crystal; space group; case; theory; ΔE_f [eV per atom]
La3RuAg; Cmcm, orthorhombic; -; r²SCAN+rVV10; -0.26
Ti2TaMoCu2; P4mm, tetragonal; (1+1) SL; r²SCAN; -0.15
AgRu7; P4/mmm, tetragonal; -; PBEsol; 0.22
C19H19NS; P21, monoclinic; -; r²SCAN+rVV10; 0.02